DFT results

Formula  Space group  experiment  Method  Remark  Result
ZnF3  R-3c, rhombohedral  -  HSE06 hybrid DFT  -  size of the largest magnetic moment inside any zinc atomic sphere 0.28 μB; size of the largest magnetic moment inside any fluorine atomic sphere 0.25 μB
Fe2Te3O9  Pnma, orthorhombic  Fe2Te3O9 (phase not stated): ordered moment 4.6 μB (for Fe, helical structure, plane normal along c, neutron diffraction)  HSE06 hybrid DFT  -  size of the largest magnetic moment inside any iron atomic sphere 3.97 μB; size of the largest magnetic moment inside any oxygen atomic sphere 0.12 μB
VTi2Na3O6  P-1, triclinic  -  HSE06 hybrid DFT  -  size of the largest magnetic moment inside any vanadium atomic sphere 2.09 μB; size of the largest magnetic moment inside any titanium atomic sphere 0.65 μB
CuCaSi4O10  P4/ncc, tetragonal  -  HSE06 hybrid DFT  -  size of the largest magnetic moment inside any copper atomic sphere 0.77 μB
InMnF5  Immm, orthorhombic  -  HSE06 hybrid DFT  -  size of the largest magnetic moment inside any manganese atomic sphere 4.12 μB
Fe2NaCl8  C2/m, monoclinic  -  HSE06 hybrid DFT  -  size of the largest magnetic moment inside any iron atomic sphere 3.87 μB; size of the largest magnetic moment inside any chlorine atomic sphere 0.21 μB
Cu6DyO8Cl  Fm-3m, cubic  -  HSE06 hybrid DFT  4f moments left out  size of the largest magnetic moment inside any copper atomic sphere 0.72 μB
Ti2ScAg2S6  P-31m, trigonal  -  HSE06 hybrid DFT  -  size of the largest magnetic moment inside any titanium atomic sphere 0.74 μB